Formula  Symmetry  System  Method  Result
TaOI2  C2/m  -  DD-r2SCANH with spin-orbit coupling  DD-r²SCANH Eg(min. direct) − Eg(fundamental) 0.15 eV
MoTa3SiP3  Pmm2  -  r2SCAN+rVV10  atomic volume 15.5 Å^3/atom
BiMnBaSb  I4/mmm  -  DFT-r2SCAN  energy relative to competing phases -16 meV/atom; electronic density of states at the Fermi level N(EF) 0.12 per eV per atom
NbSrKO4  P4/nmm  -  a learned potential, harmonic, on a structure that the potential relaxed and DFT didn't  MLIP-predicted lowest ω_opt(Γ) (< 0 if imaginary) 33 cm-1; MLIP highest zone-center phonon frequency without the non-analytical correction 816 cm-1; phonon ω_min over cell-doubling q (ML potential, < 0 if imaginary) 22 cm-1; wavenumber of the largest imaginary mode from a machine-learned force field (written as negative, 0 if absent) 0 cm-1; maximum phonon frequency (machine-learning potential) 899 cm-1; average phonon frequency from a machine-learning interatomic potential 297 cm-1
PtNa2Se2  Cmc2_1  -  rev-vdW-DF2  ρ 5.87 g cm⁻³; energy relative to competing phases -20 meV/atom
GaFe2CuTe4  I-42m  -  r2SCAN+rVV10  formation energy from the elements -0.13 eV atom⁻¹
Sr14C38P7  P-3  wavelength: 633, thickness: 10  r2SCAN+rVV10, for the best-conducting or the mean polarisation  energy ħω_pl of the lowest plasma resonance (highest-conductivity or mean polarisation) 1.80 eV
BaRhCd2F  I4/mmm  wavelength: 633, thickness: 10  r2SCAN, for the best-conducting or the mean polarisation  energy ħω_pl of the lowest plasma resonance (highest-conductivity or mean polarisation) 5.73 eV
In3TlI2Br2  P2_1/m  -  r2SCAN+rVV10  atomic volume 34.1 Å^3/atom
Ba4N2IF  R-3m  temperature: 300  PET-OMAD, anharmonic (SCPH), static frequency at 300 K (on a structure that the potential relaxed and DFT didn't)  static-limit frequency of the softest q = 0 optical phonon at 300 K from SCPH with a machine-learned force field 24 cm-1
CsAlH4 (caesium aluminium hydride)  I4_1/amd  -  DFT-r2SCAN  atomic volume 19.0 Å^3/atom
SnGe4Pb  I-4m2  -  DFT-PBEsol  mean density of states in a window of roughly ±0.2 eV centred on EF 0.122 states/eV per atom